First-principles data

Formula & Symmetry & Case & measured & Method & Remark & Result \\
\hline
BaRhSbO6 & P312 & at 300 K & - & r²SCAN & - & κ_L,a 5.7 W/(m·K); lattice thermal conductivity along [010] 5.7 W/(m·K); lattice thermal conductivity along [001] 2.8 W/(m·K) \\
monoclinic C6H8Cl2N2O2Zn & Pc, monoclinic & positive charge carriers (holes) & - & r2SCAN + spin-orbit coupling & The holes are so heavy that they may hop rather than move in bands, which the calculation assumes & maximum power factor per unit relaxation time (PF/τ) at room temperature 10 ×10¹⁰ W/(m K² s); maximum power factor per unit relaxation time (PF/τ) at 600 K 8.9 ×10¹⁰ W/(m K² s); maximum power factor per unit relaxation time (PF/τ) at 900 K 7.1 ×10¹⁰ W/(m K² s) \\
amorphous WO3 & - & P on O's site, mean over sites & - & HSE & this method missed its lab check; a learned potential made the glass; only 1 of 6 sites gave a value & vertical level position in the gap measured from E_V, charge change 0 to -1 3.28 eV; E_CBM − ε_vert(0→-1) 0.31 eV \\
hexagonal CoAuS2 & P63/mmc, hexagonal & - & - & r2SCAN + spin-orbit coupling & The undoped crystal's own electrons and holes change the coefficient by 10 μV/K or more up to 10¹⁹ per cm³ at 600 K and up to 10²⁰ at 900 K, and the second set's often at heavier doping and lower temperature too. Those values, of which some even have their sign reversed, hang on the gap, and on giving electrons and holes the same relaxation time. r2SCAN usually makes a gap too narrow. HSE06 gives these bands a gap of 1.17 eV & intrinsic thermopower at room temperature with a scattering rate proportional to the density of states 128 μV K⁻¹ \\
orthorhombic Ca5Al2Sb6 & Pbam, orthorhombic & V_Sb, Wyckoff site 4h, x = 0.02, y = 0.4, z = 0.5, growth conditions giving the lowest defect formation energy & - & r2SCAN+rVV10 with HSE06 band edges & - & formation energy at the VBM for charge state +1 0.79 eV; formation energy at the VBM for charge state 0 1.08 eV; formation energy at the VBM for charge state -1 1.56 eV \\
hexagonal diamond Si & P63/mmc & - & Si (phase not stated): smallest direct gap 3.4 eV (4.2 K, at Γ point) & GFN1-xTB (tight binding) & - & calculated minimum vertical band gap 0.864 eV \\
tetragonal LaRh2B2N & I4/mmm, tetragonal & - & - & r²SCAN & - & 5d-projected local density of states at the Fermi level per eV per lanthanum atom 0.29; 4f-projected local density of states at the Fermi level per eV per lanthanum atom 0.042; 4d-projected local density of states at the Fermi level per eV per rhodium atom 0.12; 2p-projected local density of states at the Fermi level per eV per boron atom 0.092; 2p-projected local density of states at the Fermi level per eV per nitrogen atom 0.054 \\
Y4AsTe3 & I4/mmm & (100) surface, 6.0 Å film & - & HSE & - & workfunction 3.14 eV \\
ZrVRu & Imma & - & - & r²SCAN & - & interband part of Im ε(ω) at a photon energy of 0.5 eV 45; interband part of Im ε(ω) at a photon energy of 0.75 eV 50; interband part of Im ε(ω) at a photon energy of 1 eV 41; interband part of Im ε(ω) at a photon energy of 1.25 eV 45; interband part of Im ε(ω) at a photon energy of 1.5 eV 45; interband part of Im ε(ω) at a photon energy of 2 eV 36 \\
matlockite-type barium bromide fluoride & - & - & - & r2SCAN+rVV10 and r2SCAN & - & electron Fröhlich coupling constant 3.24; electron-polaron binding energy E_b 95 meV; electron-polaron mass m_pol 1.1 m0; hole Fröhlich coupling constant 6.29; mean polar LO phonon energy 28 meV \\
monoclinic YCu2O4 & C2/c, monoclinic & (111) face, Cu termination above O and, on the other side, O termination above O and YO & - & r²SCAN & - & average surface formation energy 1.32 J m-2; position of filled surface states above the valence band edge 0.25 eV; mean direction-averaged surface stress (tensile positive) 1.6 N/m \\
tetragonal V2RuAu & P4/nmm, tetragonal & (001) face & - & r²SCAN & - & workfunction 4.36 eV \\